Simulation summary

| Crystal | Symmetry | System | Functional | Remark | Result |
|---|---|---|---|---|---|
| Ni2CuZn | P4/mmm, tetragonal | - | r2SCAN meta-GGA | - | V/N 11.2 Å3/atom |
| HfWSi2C4 | P3m1, trigonal | P3m1 order with 30% unlike pairs | LAK | doubtful: it includes the strain energy of another functional's geometry | E_form 0.10 eV atom⁻¹ |
| Li4CoFeS4 | Pc, monoclinic | - | r2SCAN meta-GGA | - | theoretical electronic band gap 0.00 eV |
| TiCrB | C2/m, monoclinic | - | r2SCAN meta-GGA | - | Drude plasma frequency 3.74 eV; √⟨v_F²⟩ 3.17 ×10⁵ m/s; electrical resistivity times electron MFP 12.2 ×10⁻¹⁶ Ω m²; ω_p,min 3.43 eV; maximum plasma energy ħω_p 4.17 eV; best-axis ρλ 9.89 ×10⁻¹⁶ Ω m² |
| Na2CrVSe4 | P2/m | - | r2SCAN meta-GGA | - | theoretical electronic band gap 0.12 eV |
| Ga5N2PSb2 | R3m | at 10 GPa | DFT-LDA | - | theoretical electronic band gap 0.00 eV |
| Cr(SO4)2 | C2/m | - | r2SCAN+U+rVV10 | - | ⟨V_Bader⟩(Cr) 7.5 Å3; ⟨V_Bader⟩(S) 3.6 Å3; ⟨V_Bader⟩(O) 15.0 Å3 |
| Ba2SrMoO6 | C2/m, monoclinic | - | r2SCAN meta-GGA | - | m_e* along b 0.79 m₀; conduction-band effective mass at 12° from the c axis 0.90 m₀; electron effective mass at 12° from the normal to the bc plane 1.7 m₀ |